{"compound": "trigonal CaBeO2", "space_group": "P3_121, trigonal", "method": "DFT-r2SCAN", "conventional cell volume [Å³]": 125.8, "number of formula units Z": 3}
{"compound": "antifluorite Rb2O", "space_group": "Fm-3m, cubic", "method": "DFT-PBEsol", "unit cell volume [Å³]": 300.9, "number of atoms in the cell": 12, "volume per atom [Å³]": 25.08}
{"compound": "Ti3Nb", "space_group": "I4/mmm", "method": "PET-OMAD-S (machine-learned potential)", "unit cell volume [Å³]": 134.0, "number of atoms in the cell": 8, "volume per atom [Å³]": 16.75}
{"compound": "B1 PbSe", "method": "DFT (LDA)", "conventional cell volume (Z = 4) [Å³]": 216.3}
{"compound": "trigonal Ge3As4Te2", "space_group": "P-3m1, trigonal", "method": "r²SCAN+rVV10", "cell volume V (Z = 1) [Å³]": 230.5, "volume per atom [Å³]": 25.61}
{"compound": "monoclinic CaZnAs", "space_group": "C2/m, monoclinic", "method": "DFT-r2SCAN", "volume of the conventional unit cell (Z = 4) [Å³]": 252.1}
{"compound": "monoclinic PaOBr", "space_group": "C2/m, monoclinic", "method": "r²SCAN+rVV10", "conventional cell volume [Å³]": 266.0, "number of atoms in the cell": 12}
{"compound": "tetragonal Cu2GeSiAs4", "space_group": "I-42m, tetragonal", "method": "DFT-r2SCAN", "cell volume V [Å³]": 329.7, "number of atoms in the cell": 16}
{"compound": "trigonal MnNiGeSb", "space_group": "P3m1, trigonal", "method": "r²SCAN+rVV10", "unit cell volume [Å³]": 68.64, "number of atoms in the cell": 4}
{"compound": "cubic KNa3Br4", "space_group": "Pm-3m, cubic", "method": "r²SCAN+rVV10", "cell volume V [Å³]": 225.3, "number of formula units Z": 1}
{"compound": "AgSn5Sb4", "space_group": "I4/mmm", "method": "r²SCAN+D3(BJ)-ATM", "unit cell volume (20 atoms) [Å³]": 550.1, "volume per atom [Å³]": 27.51}
{"compound": "tetragonal ZrTiSe4", "space_group": "P-4m2, tetragonal", "method": "PET-MAD-S 1.6 (machine-learned potential)", "conventional cell volume [Å³]": 139.5, "number of formula units Z": 1}
{"compound": "orthorhombic HoPdGa", "space_group": "Pnma, orthorhombic", "method": "DFT-r2SCAN", "conventional cell volume [Å³]": 230.3, "number of formula units Z": 4, "volume per atom [Å³]": 19.19}
{"compound": "B2 YAg", "method": "DFT-PBEsol", "unit cell volume (2 atoms) [Å³]": 46.06}
{"compound": "Sc8CoGa3", "space_group": "P63mc", "method": "DFT-r2SCAN", "volume of the conventional unit cell [Å³]": 480.2, "number of atoms in the cell": 24, "volume per atom [Å³]": 20.01}
{"compound": "CsCl-type RuGa", "method": "DFT-PBE", "volume of the unit cell [Å³]": 27.79, "number of atoms in the cell": 2}
{"compound": "cubic Li2PdAl", "space_group": "F-43m, cubic", "method": "DFT-PBEsol", "volume of the conventional unit cell [Å³]": 219.8, "number of atoms in the cell": 16, "volume per atom [Å³]": 13.74}
{"compound": "rhombohedral Sb2Se3", "space_group": "R-3m", "method": "DFT (LDA)", "volume of the conventional unit cell (hexagonal axes, Z = 3) [Å³]": 383.9}
{"compound": "rhombohedral Mg4Au2Sn", "space_group": "R-3m, rhombohedral", "method": "DFT-r2SCAN", "unit cell volume (hexagonal axes, 21 atoms) [Å³]": 438.3}
{"compound": "FeCoNi", "space_group": "P3m1", "method": "DFT-PBEsol", "unit cell volume [Å³]": 31.88, "number of atoms in the cell": 3}
{"compound": "monoclinic HfVSe4", "space_group": "Pc, monoclinic", "method": "DFT-PBEsol", "unit cell volume [Å³]": 257.6, "number of atoms in the cell": 12}
{"compound": "tetragonal Na2InAlSe4", "space_group": "I-4, tetragonal", "method": "PET-OMat-S (machine-learned potential)", "cell volume (16 atoms) [Å³]": 470.4}
{"compound": "Nd2CoO4", "space_group": "Fmmm", "method": "DFT-PBEsol", "remark": "not the ground state", "unit cell volume [Å³]": 337.7, "number of formula units Z": 4}
{"compound": "NiAl3", "space_group": "R-3m", "method": "DFT-PBE", "volume of the unit cell (hexagonal axes, Z = 3) [Å³]": 174.9}
{"compound": "rhombohedral CrB2", "space_group": "R-3m, rhombohedral", "method": "DFT-r2SCAN", "volume of the unit cell (hexagonal axes) [Å³]": 350.6, "number of atoms in the cell": 45, "volume per atom [Å³]": 7.790}
{"compound": "monoclinic Mg2GeO2Se2", "space_group": "Cm, monoclinic", "method": "MACE-MPA-0 (machine-learned potential)", "volume of the unit cell (28 atoms) [Å³]": 591.4, "volume per atom [Å³]": 21.12}
{"compound": "orthorhombic SrZn2Si2O7", "space_group": "Cmcm, orthorhombic", "method": "DFT-r2SCAN", "cell volume [Å³]": 641.3, "number of atoms in the cell": 48}
{"compound": "Ga7PAs4Sb2", "space_group": "R3m", "method": "GFN1-xTB (tight binding)", "unit cell volume (hexagonal axes, Z = 3) [Å³]": 1060}
{"compound": "tetragonal In5P2As2Sb", "space_group": "I-4m2, tetragonal", "method": "SOGGA", "cell volume V [Å³]": 558.8, "number of atoms in the cell": 20, "volume per atom [Å³]": 27.94}
{"compound": "cubic Pt4Zn3Ge5", "space_group": "P-43m, cubic", "method": "DFT-r2SCAN", "cell volume V [Å³]": 211.4, "number of atoms in the cell": 12, "volume per atom [Å³]": 17.62}
{"compound": "rhombohedral ZnAl4As4Se", "space_group": "R3m, rhombohedral", "method": "r²SCAN+rVV10", "unit cell volume (hexagonal axes) [Å³]": 680.1, "number of atoms in the cell": 30, "volume per atom [Å³]": 22.67}
{"compound": "Mg4CdTe5", "space_group": "I-4", "method": "HSEsol", "conventional cell volume [Å³]": 664.0, "number of atoms in the cell": 20, "volume per atom [Å³]": 33.20}